| crystal | functional | remark | out-of-plane interlayer stiffness [GPa/nm] |
|---|---|---|---|
| two-layer YGaI | r²SCAN+rVV10 | this method failed a lab check: normal stiffness | 35.4 |